Computed values

Compound & Symmetry & Case & Functional & Remark & Result & expt. \\
\hline
Hg2V3Br8 & C2/m & - & r²SCAN+U+rVV10 & - & Hg 5d orbital occupancy per atom 10; mercury 5d band centre (filled states only, Fermi level at zero) -4.51 eV; V 3d orbital occupancy per atom 3.5; vanadium 3d band centre (filled states only, Fermi level at zero) -1.98 eV; Br 4p orbital occupancy per atom 5.4; bromine 4p band centre (filled states only, Fermi level at zero) -3.21 eV & - \\
AgInTeSe & I212121, no. 24 & (110) surface, outermost layer AgInSe2, subsurface AgInTe2, from the bulk band edges & HSE06 & - & surface electron affinity (EA) 4.8 eV & - \\
SrNb2Cu2 & I4/mmm & - & HSE06 & - & formation enthalpy 0.4 eV/atom & - \\
Nb2Co2AlSb & I-42d, no. 122 & evaluated at temperature T = 600 K & r²SCAN & - & cubic anharmonic force as a percentage of the harmonic force at classical thermal displacements 16; 100 × τ_4ph⁻¹/τ_total⁻¹ for heat-carrying modes 4; percentage of lattice thermal conductivity from wave-like tunnelling 5 & - \\
Cs2UO2(P2O7) & Pmmn, no. 59 & barium incorporated on the cesium sublattice, 4e site, x = 0.25, y = 0.07, z = 0.48, in the growth limit that most favours the defect & r²SCAN with HSE06 band edges & further charges may be stable & formation energy E_f of the defect with charge +1 for a Fermi level at the top of the valence band -2.47 eV; formation energy E_f of the defect with charge 0 for a Fermi level at the top of the valence band 0.46 eV & - \\
MgMnTi2O6 & R3, no. 146 & evaluated at temperature T = 300 K & r²SCAN+U & - & cubic anharmonic force as a percentage of the harmonic force at classical thermal displacements 14; 100 × τ_4ph⁻¹/τ_total⁻¹ for heat-carrying modes 5; percentage of lattice thermal conductivity from wave-like tunnelling 6 & - \\
PbO2 & Pnma, no. 62 & - & r²SCAN & - & mean vibrational frequency 301 1/cm; first-moment Debye temperature 577 K; largest frequency gap in the phonon band structure 31 1/cm; zero-point energy 56.0 meV/atom; cV(298 K) 0.255 J/g·K & - \\
SrAu12 & I4/mmm, no. 139 & - & r²SCAN & - & abs. cross section per particle volume (small sphere in water, 400–700 nm) 27 μm²/μm³; abs. cross section per particle volume (small sphere in water, 700–1350 nm) 3.6 μm²/μm³ & - \\
bct Fe3B & - & evaluated at temperature T = 600 K & r²SCAN & metallic, and in good metals electrons carry most of the heat; the lattice part leaves out scattering by electrons, so may be too high & phonon thermal conductivity 4.9 W m⁻¹ K⁻¹; isotopically pure lattice thermal conductivity 5.0 W m⁻¹ K⁻¹; lattice thermal conductivity including grain-boundary scattering (100 nm grains) 3.9 W m⁻¹ K⁻¹; lattice thermal diffusivity αL 1.2 mm²/s; CV per unit volume 4.00 MJ/(m³ K); heat-capacity-weighted anharmonic linewidth (% of frequency) 2.1 & - \\
Sc3TeSe2 & Immm, no. 71 & - & r²SCAN & - & density of states at the Fermi level 0.64 per eV per atom & - \\
hexagonal C(0001) on hexagonal HfB2(10-11) & - & - & r²SCAN+rVV10 & - & work of separation 0.456 J m-2; shortest nearest-neighbor distance across the interface 3.13 Å; ΔΦ (film relative to the substrate) 0.0226 eV & - \\
BaSrCu2Se2F2 & P4mm, no. 99 & nitrogen incorporated on the selenium sublattice, 1a position with (x, y, z) = (0, 0, 0.5) & r²SCAN with HSE06 band edges & - & emission FWHM at room temperature for electron capture in charge state 0 0.41 eV & - \\
Mn2CrVSe6 & R3, no. 146 & evaluated at temperature T = 300 K & r²SCAN & - & cubic anharmonic force as a percentage of the harmonic force at classical thermal displacements 20; 100 × τ_4ph⁻¹/τ_total⁻¹ for heat-carrying modes 5; percentage of lattice thermal conductivity from wave-like tunnelling 3 & - \\
Ca3PdSn3Bi2 & P-62m, no. 189 & - & r²SCAN+rVV10 & - & avg. Im ε_inter for λ from 800 to 2500 nm 25 & - \\
TiIr4Ga3 & Pmma & - & r²SCAN & - & wavelength of the dip in reflectivity 480 nm; reflectance at the dip minimum 44 % & - \\
Mg2Fe7O12 & C2/c, no. 15 & - & r²SCAN+U shifted to the HSE06 gap & - & refractive index extrapolated to infinite wavelength 2.27; ε∞ 5.14; real refractive index (589 nm) 2.21; long-wavelength birefringence 0.106; birefringence (λ = 589 nm) 0.493; direct-transition absorption onset at α = 1 × 10⁴ cm⁻¹ 1.57 eV & - \\
AgAl2 & P-3m1 & - & r²SCAN & - & hyperbolic bandwidth 0.00 eV; avg. Im ε_inter for λ from 800 to 2500 nm 54 & - \\
BaZrN2 & P4/nmm & interstitial N, in the growth that favours it most & r²SCAN with HSE06 band edges & further charges may be stable & formation energy E_f of the defect with charge -3 for a Fermi level at the top of the valence band 8.74 eV & - \\
Na2HgBr2I2 & P1, no. 1 & constrained to the Ag2HgBr2I2 lattice & PET-OMat-S (machine-learned potential) & - & lowest zone-center optical phonon frequency (negative if imaginary) 27.33 1/cm & - \\
AlN & - & platinum incorporated on the aluminum sublattice & HSE06 & - & emission FWHM at room temperature for hole capture in charge state -1 0.53 eV & - \\
beta-HgS & F-43m & - & r²SCAN+rVV10 & - & bulk modulus B 62 GPa & HgS (phase not stated): bulk modulus 68.6 GPa \\
Si0.84Ca0.16O1.384N0.304 glass & - & - & r²SCAN+rVV10 & a learned potential made the glass & average Ca Born effective charge Z* 2.35 e; average N Born effective charge Z* -2.06 e; average O Born effective charge Z* -1.74 e; average Si Born effective charge Z* 3.17 e & - \\
KMnRuO6 & P312, no. 149 & - & r²SCAN & - & Mn–O nearest-neighbor distance 1.86 Å; Ru–O nearest-neighbor distance 1.88 Å; K–O nearest-neighbor distance 2.75 Å & - \\
Sr3MgGeN4 & Pnna & - & r²SCAN & - & conduction-band density-of-states effective mass 0.31 m₀; conduction-band effective DOS at room temperature 4.3e+18 per cm³; ΔE to next CB 0.93 eV; hole effective mass mp* 2.2 m₀; hole DOS mass mdh 2.1 m₀; 300 K effective density of valence-band states NV 7.4e+19 per cm³ & - \\
Ti5ZnGa4 & P4/mmm, no. 123 & - & r²SCAN & - & G 76.4 GPa; Young's modulus of elasticity 190 GPa; Poisson's ratio ν 0.24; D_calc 6.27 g cm⁻³; B 124 GPa; universal elastic anisotropy (AU) 0.74 & - \\
Ca5Ga2Sb6 & Pbam, no. 55 & selenium incorporated on the antimony sublattice, Wyckoff position 4h (0.16, 0.09, 0.5) & r²SCAN+rVV10 with HSE06 band edges & further charges may be stable & transition level ε(+/-) measured from the VBM 0.35 eV; transition level ε(+/-) measured down from the CBM 0.02 eV & - \\
NaErO2 & C2/c & Tm on Na's site, site 4e at 0 0.82 0.25, in the growth that favours it most & r²SCAN with HSE06 band edges & further charges may be stable & formation energy E_f of the defect with charge +2 for a Fermi level at the top of the valence band -6.92 eV & - \\
La2HfRh3As4 & P-4m2, no. 115 & - & r²SCAN & - & mean Bader basin volume V_Bader of La 21.4 Å3; mean Bader basin volume V_Bader of Hf 15.4 Å3; mean Bader basin volume V_Bader of Rh 19.6 Å3; mean Bader basin volume V_Bader of As 19.9 Å3 & - \\
HfMoSb4 & Cm, no. 8 & - & r²SCANh & - & calculated band gap 0.1 eV & - \\
C18H11BF2N2O2 & P21, no. 4 & - & r²SCAN+rVV10 & - & volume per atom 10 Å^3/atom & - \\
GaS & R3m & - & r²SCAN+rVV10 & - & centroid of the Ga-projected phonon DOS 177 1/cm; centroid of the S-projected phonon DOS 270 1/cm & - \\
Zr2NiZn & P4/mmm, no. 123 & - & r²SCAN & - & ωp 3.06 eV; Fermi-surface rms average of vF 3.10 ×10⁵ m/s; ρλ 17.5 ×10⁻¹⁶ Ω m²; smallest intraband plasma frequency 2.17 eV; ωp,max 3.42 eV; best-axis ρλ 14.1 ×10⁻¹⁶ Ω m² & - \\